{"compound": "GaZn2O2N", "space_group": "Cmc21", "method": "DFT (r2SCAN)", "rms displacement along one axis at 298 K (Zn) [Å]": 0.080, "rms displacement along one axis at 298 K (Ga) [Å]": 0.067, "rms displacement along one axis at 298 K (O) [Å]": 0.076, "rms displacement along one axis at 298 K (N) [Å]": 0.073}
{"compound": "VO(PO4)", "space_group": "P4/n", "method": "r2SCAN+rVV10", "rms displacement along one axis at 298 K (V) [Å]": 0.073, "rms displacement along one axis at 298 K (P) [Å]": 0.073, "rms displacement along one axis at 298 K (O) [Å]": 0.095}